Calculated properties

Crystal; Symmetry; Method; Result
Ba3Yb2MoO9; #164; DFT-r2SCAN; total magnetic moment per formula unit 0.00 μB
Bi2O2S; #62; r²SCAN+D4; magnetic moment 0.00 μB/formula unit